Calculated properties

compound	space group	method	computed band gap [eV]
Na₂BaPu₂O₇	#139	HSE06 hybrid DFT	2.66
Ba₂SnF₈	#12	HSE06 hybrid DFT	6.73
YZrN	#187	r2SCAN meta-GGA	0.00
TiNb₂In	#131	vdW-DF3-opt1	0.00